Sn2BiSbSeS4 (space group Cm); HSE06 (remark: doubtful: it includes the strain energy of another functional's geometry); alloy formation enthalpy from the Cm parent compounds Sn₂BiSbSe₅ and Sn₂BiSbS₅: -6.093 meV per atom